Simulation summary

[PET-MAD-S 1.6 (machine-learned potential)] monoclinic RuPSe (P2₁/c, No. 14), 3 GPa: lowest Γ-point phonon frequency excluding acoustic modes (imaginary reported as negative) = 131.1 cm-1
[SevenNet-0 (machine-learned potential)] RuCuAl (P-3m1) (remark: without LO-TO splitting): ω_max(Γ) = 299 cm-1
[r2SCAN + spin-orbit coupling] tetragonal SrLa₃Co₈P₈ (P4/mmm, No. 123): MAE per unit volume = -0.67 MJ/m³, magnetocrystalline anisotropy energy = -0.17 meV per magnetic atom, spin magnetization μ₀M = 0.20 T
[HSE06 hybrid DFT] Li4GeV2SiO10 (P-4m2): maximum absolute local magnetic moment on V (atomic-sphere integration) = 0.71 Bohr magnetons